First-principles data

compound	space group	case	method	remark	result
SiAsS	#2	-1.2% strain applied along the [100] axis	rev-vdW-DF2	-	lowest optical phonon at the zone centre (negative if imaginary) 109.3 cm⁻¹
iron rhodium gallium nitride (Fe₆RhGaN₂)	#166	double counting: fixed, bands: pbesol, kelvin: 600	PBEsol+DMFT at 600 K with a fixed double counting	-	magnetic ions' share of the states at the poorer edge of the gap by DMFT, taken as 0 if there is no gap or a wide band sets it 0.00 %; mean lasting moment of the Fe atoms by DMFT 1.57 μB
crystalline AgTi on amorphous HfO2	-	-	r2SCAN	a learned potential made the glass	work function of the parted electrode 3.813 eV; unrelaxed work of separation 2.824 J/m²
orthorhombic MgSiN₂	#33	point defect Yb_Mg	r2SCAN with HSE06 band edges	-	unpaired electrons (charge +1) 1; unpaired electrons (charge 0) 0.00
mercury cadmium telluride (HgCd₃Te₄)	#121	-	r2SCAN with spin–orbit coupling	The undoped crystal's own electrons and holes change the coefficient by 10 μV/K or more up to 10¹⁸ per cm³ at 600 K and up to 10¹⁹ at 900 K, and the second set's often at heavier doping and lower temperature too. Those values hang on the gap, and on giving electrons and holes the same relaxation time. r2SCAN usually makes a gap too narrow. HSE06 gives these bands a gap of 0.87 eV	undoped conductivity over relaxation time (a, 300 K) 4.9e-05 ×10¹⁸ per Ω m s; undoped conductivity over relaxation time (a, 600 K) 0.020 ×10¹⁸ per Ω m s; undoped conductivity over relaxation time (a, 900 K) 0.19 ×10¹⁸ per Ω m s; undoped conductivity over relaxation time (c, 300 K) 4.9e-05 ×10¹⁸ per Ω m s; undoped conductivity over relaxation time (c, 600 K) 0.020 ×10¹⁸ per Ω m s; undoped conductivity over relaxation time (c, 900 K) 0.18 ×10¹⁸ per Ω m s
Ca3AsN	Pnma	-	r2SCAN with spin–orbit coupling	-	undoped Seebeck coefficient (a, 900 K) -55 μV/K; undoped Seebeck coefficient (b, 900 K) -181 μV/K; undoped Seebeck coefficient (c, 600 K) -60 μV/K; undoped Seebeck coefficient (c, 900 K) -72 μV/K
NaGaSiF₆	#149	-	r2SCAN with spin–orbit coupling	-	valence spin splitting 3 meV; conduction spin splitting 0.00 meV
lanthanum aluminum vanadium selenide (La₃AlVSe₇)	#173	T = 300 K	r2SCAN+rVV10	-	median free path (heat carriers) 30 nm; median speed (heat carriers) 1.8 km/s; median lifetime (heat carriers) 15 ps